Calculated properties

## NaLaCdO3 (Imm2)
a calculation of effective masses (r2SCAN on HSE06's structure, without spin-orbit coupling) results
hole effective mass in the lightest direction: 0.81 m₀
hole effective mass in the heaviest direction: 13.27 m₀
vertical energy spacing from the valence band edge to the next band below: 0.16 eV
minimum CB to CB+1 separation ΔE$_{min}$ around the CBM: 2.28 eV
minimum VB1–VB2 splitting over states near the VBM: 0.06 eV